Task: estimate the DFT (r2SCAN) result for Ni₂In₃SnO₈ (C2/m, #12).
Answer: minimum plasma energy ħω_p over all directions 2.34 eV, largest principal value of the plasma frequency tensor 2.61 eV, ωp (E ∥ a) 2.53 eV, ωp,b 2.61 eV, plasma frequency ωp along c 2.39 eV and vF (rms) 4.35 10⁵ m/s